DFT results

HfAsTe [Immm] by r2SCAN -> interband contribution to ε$_{2}$ at 0.5 eV 23, interband contribution to ε$_{2}$ at 0.75 eV 22, interband contribution to ε$_{2}$ at 1 eV 26, interband contribution to ε$_{2}$ at 1.25 eV 40, interband contribution to ε$_{2}$ at 1.5 eV 21, interband contribution to ε$_{2}$ at 2 eV 10
Cu$_{2}$HgSiTeS$_{3}$ [Cm], N-for-S substitution (NS), Wyckoff position 2a at (0.89, 0, 0.73), chemical potentials most favourable to the defect by r2SCAN with HSE06 band edges (remark: further charges may be stable) -> charge-state 0 formation energy (E$_{F}$ at the VB maximum) 2.75 eV, charge-state -1 formation energy (E$_{F}$ at the VB maximum) 3.33 eV
vacancy-ordered double perovskite caesium hexachloroplumbate(IV) [Fm$\bar{3}$m] by PBEsol -> ΔE$_{f}$ -1.43 eV atom⁻¹
YV$_{6}$Ge$_{6}$ [P6/mmm] by r2SCAN -> intrinsic resistivity at 300 K 35.0 micro-ohm cm
NaCl-type baria, N-for-O substitution (NO) by r2SCAN with HSE06 band edges -> E(0/-) - E$_{VBM}$ 2.20 eV, E$_{CBM}$ - E(0/-) 1.12 eV
FeCoPd2As2 [P-4m2], double counting: fixed, bands: r2scan, kelvin: 600 by r2SCAN+DMFT at 600 K with a fixed double counting, paramagnetic -> computed paramagnetic-phase band gap from dynamical mean-field theory 0.0 eV, largest screened local moment along one axis from paramagnetic DMFT 0.73 Bohr magnetons, maximum instantaneous local moment along a single axis (DMFT) 1.88 Bohr magnetons
LaMg$_{6}$Cu$_{6}$ [Immm] by r2SCAN -> La 5d PDOS at E$_{F}$ (states/eV/La atom) 1.87, La 4f PDOS at E$_{F}$ (states/eV/La atom) 0.092, Cu 3d PDOS at E$_{F}$ (states/eV/Cu atom) 0.10
NaCaMnO$_{4}$ [Cmcm] by r2SCAN+U -> magnitude of the Ca quadrupole coupling constant 1.40 MHz, frequency of the uppermost Ca NQR line 0.299 MHz, principal component of the electric field gradient at the manganese site 0.71 ×10²¹ V/m², Mn quadrupolar asymmetry parameter η$_{Q}$ 0.91, magnitude of the Mn quadrupole coupling constant 5.70 MHz, frequency of the uppermost Mn NQR line 1.53 MHz
Heusler Ru2NbGa [Fm-3m] by r2SCAN -> B/G 2.03, longitudinal sound velocity 6.34 km s⁻¹, sound velocity v$_{T}$ (shear mode) 3.45 km s⁻¹, mean acoustic wave velocity 3.85 km s⁻¹, θ$_{D}$ 469 K, minimal lattice thermal conductivity (k$_{min}$) 1.2 W/m·K
skutterudite rhodium triantimonide by PET-OMAD, Reuss's bound at 300 K, on a structure that the potential relaxed and DFT didn't -> bulk modulus B$_{0}$ 86 GPa [measured: bulk modulus 95 GPa (skutterudite)]
TlHCO2 [Pnna], H vacancy, in equilibrium with the phases into which the crystal would decompose by r2SCAN with HSE06 band edges -> charge-state +1 formation energy (E$_{F}$ at the VB maximum) -1.31 eV, charge-state 0 formation energy (E$_{F}$ at the VB maximum) 1.30 eV, charge-state -1 formation energy (E$_{F}$ at the VB maximum) 4.35 eV
orthorhombic MgSiN2 [Pna21], -0.8% uniaxial strain along [001] by PET-OMat-S (machine-learned potential) -> strain energy per atom 0.621 meV atom⁻¹, applied uniaxial stress (σ > 0 for tension) -2.243 GPa
MgZn$_{2}$In$_{2}$O$_{6}$ [R3m], (11$\bar{2}$0) biaxial strain, ε = -1% by r2SCAN -> lowest optical phonon frequency at Γ (imaginary shown as negative) 56.05 cm-1, average high-frequency dielectric constant 4.067, orientationally averaged refractive index in the long-wavelength limit 2.017
Mg$_{2}$FeF$_{6}$ [P4$_{2}$/mnm] by r2SCAN+U -> hull distance 6 meV atom⁻¹, mass density 3.56 g cm⁻³
Sr$_{2}$PdAl$_{3}$ [R$\bar{3}$m] by r2SCAN -> Sr 4d PDOS at E$_{F}$ (states/eV/Sr atom) 0.54, Pd 4d PDOS at E$_{F}$ (states/eV/Pd atom) 0.21, Al 3p PDOS at E$_{F}$ (states/eV/Al atom) 0.48
TiPt$_{9}$Zn$_{2}$ [P4/mmm] by r2SCAN -> interband contribution to ε$_{2}$ at 0.5 eV 34, interband contribution to ε$_{2}$ at 0.75 eV 40, interband contribution to ε$_{2}$ at 1 eV 45, interband contribution to ε$_{2}$ at 1.25 eV 35, interband contribution to ε$_{2}$ at 1.5 eV 35, interband contribution to ε$_{2}$ at 2 eV 47